| Crystal | Symmetry | Case | Method | Remark | Result |
|---|---|---|---|---|---|
| Li3Be3As2P | P4/nmm | temperature: 300 | Boltzmann equation in r2SCAN | - | orientation-averaged phonon thermal conductivity at room temperature from r²SCAN Boltzmann transport calculations 6.51 W m-1 K-1; minimum over directions of the r2SCAN lattice thermal conductivity (LTC) at room temperature 2.13 W m-1 K-1; κ_L,max/κ_L,min (r2SCAN, 300 K) 4.1; mean phonon Γ/ω (r2SCAN, 300 K) 2.7 %; off-diagonal fraction κ_OD/κ_L at room temperature (BTE, r2SCAN) 5.06 % |
| PbMgHgF6 | P-31c | - | r2SCAN meta-GGA | - | lead electric field gradient (EFG) asymmetry parameter 0.00; EFG tensor eigenvalue V_zz for Mg 0.26 ×10²¹ V/m²; magnesium electric field gradient (EFG) asymmetry parameter 0.00; absolute value of the nuclear quadrupole coupling constant of magnesium 1.27 MHz; highest Mg NQR frequency 0.382 MHz |
| LiBiMnCl6 | P-31c | - | r2SCAN+U+rVV10 | - | formation energy -1.49 eV/atom |
| CdPb3Se3Te | R3m | - | HSE06 hybrid DFT | - | a-axis length 10.20 Å; lattice parameter c 8.740 Å; density 6.945 g cm⁻³; average distance from each atom to its closest neighbor 2.746 Å |
| Ca4HfN4 | P-1 | - | r2SCAN meta-GGA | without LO-TO splitting | highest Γ-point phonon frequency 708 1/cm |
| Co3Si | Pm-3m | (111) in-plane biaxial strain of -0.75% | r2SCAN meta-GGA | - | lowest ω_opt(Γ) (< 0 if imaginary) 196.9 1/cm |
| NaCePu2S4 | P2/m | - | r2SCAN meta-GGA | - | Fermi-level DOS including spin-orbit effects 0.47 per eV per atom |
| wurtzite BP | - | at 600 kelvin | r2SCAN meta-GGA | - | lattice thermal conductivity along the a axis 170 W m-1 K-1; lattice thermal conductivity along [010] 170 W m-1 K-1; lattice thermal conductivity κ_l in the c direction 140 W m-1 K-1 |
| Sc2OCl3 | C2/m | - | r2SCAN+rVV10 | - | effective mass of electrons at an angle of 2° to the crystallographic a axis 5.7 m_0; electron effective mass along the b axis 10 m_0; electron effective mass at 2° from the normal to the ab plane 11 m_0 |
| LiGdTe2 | R-3m | - | HSE06 hybrid DFT | - | calculated bandgap energy 1.50 eV |
| wollastonite (CaSiO3) | P-1 | Si vacancy (V_Si), 2i site, fractional coordinates 0.23, 0.55, 0.32, growth regime where this defect forms most readily | r2SCAN with HSE06 band edges | further charges may be stable | charge-state -4 formation energy (E_F at the VB maximum) 21.39 eV |
| BaPd | Cmcm | - | r2SCAN meta-GGA | - | mean Bader atomic volume of barium 29.4 Å^3; mean Bader atomic volume of palladium 31.9 Å^3 |